Calculated properties

| Crystal | Symmetry | Functional | Bulk elastic modulus [GPa] |
|---|---|---|---|
| trigonal AgTi3S6 | P-31c, No. 163 | r2SCAN | 53 |